Within r²SCAN+rVV10, Cmc21 WP2(010) on P21/m ZrS3(001) (remark: this method failed a lab check: work of separation) is found to have a work per unit area to separate the interface into two free surfaces of 0.30 J/m^2.

Within r²SCAN+rVV10, a tetragonal ZrSiSe(001)/tetragonal La2O2Te(102) junction (remark: this method failed a lab check: work of separation) is found to have a work per unit area to separate the interface into two free surfaces of 0.39 J/m^2.

Within r²SCAN+rVV10, Fm-3m Cu(100) on Pm-3m K3OI(100) (remark: this method failed a lab check: work of separation) is found to have a work per unit area to separate the interface into two free surfaces of 1.05 J/m^2.

Within r²SCAN+rVV10, Ni(001) bonded to MgSiN2(100) (remark: this method failed its lab check) is found to have a reversible work per unit area to separate the interface into two free surfaces of 2.65 J/m^2, a work of adhesion (capped at twice the metal surface energy) of 2.65 J/m^2 and an angle of contact of 95 °.

Within r²SCAN+rVV10, a tetragonal Zr2Ni(101)/monoclinic Pd5B2(100) junction is found to have a work per unit area to separate the interface into two free surfaces of 4.22 J/m^2, a shortest nearest-neighbor distance across the interface of 2.44 angstrom and a contact potential difference Φ(film) − Φ(substrate) of -1.28 eV.

a rhombohedral CaGa2As2(11-20)/tetragonal AlInAs2(100) [zincblende (110)] junction was studied in r²SCAN+rVV10, where its work per unit area to separate the interface into two free surfaces equals 0.98 J/m^2, its shortest nearest-neighbor distance across the interface equals 2.44 angstrom and its dipole-induced potential shift at the interface equals -0.76 eV.

Within r²SCAN+rVV10, a tetragonal SrTiN2(001)/cubic InP(100) junction is found to have a work per unit area to separate the interface into two free surfaces of 0.79 J/m^2, a shortest nearest-neighbor distance across the interface of 2.12 angstrom and a dipole-induced potential shift at the interface of -1.54 eV.

a rhombohedral Sb(0001)/cubic GaP(110) junction was studied in r²SCAN+rVV10 (remark: this method failed a lab check: work of separation), where its work per unit area to separate the interface into two free surfaces equals 0.42 J/m^2.